First-principles data

SCAN run on orthorhombic TiNiSi [Pnma], at 6 GPa finished: theoretical band gap = 0.00 eV
hybrid DFT (HSE06) run on BeMnSiO₄ [I4̄] finished: band gap by HSE06 = 4.92 eV
DFT (r2SCAN) run on TaIrSi [Pnma] finished: density = 15.14 g/cm³, energy above competing phases = -172 meV/atom, cohesive energy = 7.46 eV/atom, states at Fermi level = 0.17 per eV per atom
r2SCAN, from the optical spectrum run on Rb₂Bi₂O₅ [P4/mmm] finished: plasma energy of the free electrons = 4.15 eV
PET-MAD-S 1.6+D3(BJ) (machine-learned potential) run on Mg3Sb2 [P-3m1] finished: lowest optical phonon at the zone centre (negative if imaginary) = 80.16 cm⁻¹
DFT (r2SCAN) run on Lu2Rh3Ge5 [C2/c] finished: density = 9.80 g/cm³, cohesive energy = 5.18 eV/atom, states at Fermi level = 0.44 per eV per atom
DFT (r2SCAN) run on SrPH [R3m] finished: net magnetic moment = 0.00 μB per atom
DFT (PBE) run on LiVO(O₂)₂ [Imm2] finished: density = 1.86 g/cm³, energy above competing phases = 401 meV/atom, cohesive energy = 4.54 eV/atom